Calculated properties

PET-MAD-S 1.6 (machine-learned potential) predicts that Ag2 Cd1 (P63/mmc) has a volume of the conventional unit cell (24 atoms) of 464.9 Å³.
r2SCAN predicts that AuIn5 (Cmmm) has a volume of the conventional unit cell (12 atoms) of 291.6 Å³ and a volume per atom of 24.30 Å³.
r2SCAN predicts that In1 Ni2 Zr1 (P63/mmc) has a volume of the conventional unit cell (8 atoms) of 127.1 Å³.
LDA gives NiSi (C2/m) a volume of the conventional unit cell (Z = 8) of 183.9 Å³ and a volume per atom of 11.50 Å³.
r2SCAN gives Hf1 N1 Y2 (Immm) a volume of the conventional unit cell (Z = 2) of 176.9 Å³.
HSEsol gives La2Ni2GaAs (P-6m2) a volume of the conventional unit cell (6 atoms) of 122.7 Å³.
r2SCAN predicts that Mg2 S5 Se3 Y4 (R3m) has a volume of the conventional unit cell (hexagonal axes) of 1090 Å³, a number of atoms in the cell of 42 and a volume per atom of 25.96 Å³.
r2SCANh gives Ca32 Mo1 N32 Ti7 (P1) a volume of the conventional unit cell (72 atoms) of 1132 Å³.
PET-OMAD-S (machine-learned potential) gives Ca1 Cu2 S4 Si1 (I-42m) a volume of the conventional unit cell of 303.4 Å³ and a number of atoms in the cell of 16.
r2SCAN predicts that C1 Cl2 Li1 Y2 (P-3m1) has a volume of the conventional unit cell of 111.5 Å³ and a number of atoms in the cell of 6.
PBEsol gives Ni2In-type Mg2Ge a volume of the conventional unit cell (Z = 2) of 115.2 Å³.
r2SCAN gives V8Rh (I4/mmm) a volume of the conventional unit cell (Z = 2) of 237.8 Å³.